DFT results

With r2SCAN meta-GGA, we obtain for Ti$_{2}$Ni$_{2}$Zn (Immm) a d$_{NN}$(Ni–Ni) of 2.28 angstrom, a d$_{NN}$(Ni–Zn) of 2.40 angstrom and a d$_{NN}$(Ti–Ni) of 2.46 angstrom.
Calculations on NaU$_{2}$O$_{2}$Br$_{6}$ (Immm) with r²SCAN+rVV10 yield a d$_{NN}$(U–O) of 2.05 angstrom, a d$_{NN}$(U–Br) of 2.74 angstrom and a d$_{NN}$(Na–Br) of 3.32 angstrom.
With r²SCAN+rVV10, we obtain for (H$_{3}$O)$_{4}$(SO$_{4}$)$_{2}$·9H$_{2}$O (Cm) a d$_{NN}$(H–O) of 0.97 angstrom and a d$_{NN}$(S–O) of 1.47 angstrom.
With r²SCAN+U, we obtain for CaV$_{5}$O$_{7}$ (P2$_{1}$/c) a d$_{NN}$(V–O) of 1.90 angstrom and a d$_{NN}$(Ca–O) of 2.30 angstrom.